According to r2SCAN+rVV10, monoclinic KAlAs2S5 [C2] has a magnetic moment of 0.00 μB/formula unit. At the r²SCAN level, orthorhombic GdMn2B6 [Immm] shows a net magnetic moment of 0.00 μB per formula unit. At the HISS level, lukechangite-(Ce) (Na3Ce2C4O12F) shows a net magnetic moment of 2.00 μB per formula unit. At the r²SCAN level, tetragonal SrAu2O4 [I41/a] shows a total magnetic moment of 0.00 μB per formula unit. At the BEEF-vdW level, trigonal Fe2Co5Ni3 [P3m1] (remark: another spin order may be lower) shows a magnetic moment of 15.02 μB/formula unit. At the r2SCAN+rVV10 level, triclinic Sb3AsO6 [P-1] shows a magnetic moment of 0.00 μB per formula unit. At the HSE06 level, LiBiNb2O7 [Aem2] shows a net moment per formula unit of 0.00 μB. According to r²SCAN, CuZn5 [Cmmm] has a total magnetic moment of 0.00 μB/formula unit. According to r²SCAN, hexagonal WTaCo6 [P-6m2] (remark: other calculations of this phase find no net moment) has a total spin moment of 2.98 μB per formula unit. According to r2SCAN+U, monoclinic Ni2P3O10 [P21/m] has a magnetic moment of 0.00 μB per formula unit. At the r2SCAN+rVV10 level, rhombohedral MoAuGeP3 [R3m] shows a net magnetic moment of 0.00 μB/formula unit. At the r²SCAN level, triclinic K2NiCr9S16 [P-1] (remark: the magnetic order is undecided) shows a total spin moment per formula unit of 10.00 μB. According to PBEsol, trigonal Pr2CN2O2 [P-3m1] (remark: other calculations of this phase find no net moment) has a net moment per formula unit of 4.00 μB. At the r²SCAN level, tetragonal Ni2Rh2Ga3Sn2 [P4/nmm] shows a magnetic moment of 0.00 μB per formula unit. According to r²SCAN, NbVP [Pnma] has a total magnetic moment of 0.00 μB per formula unit. According to r2SCAN+U, triclinic Li3Ni5O10 [P1] has a total magnetic moment of 0.00 μB per formula unit.